Computed values

Bi2S6O21 [P-1], self-trapped electron / r2SCAN+rVV10 / hopping barrier: 1.53 eV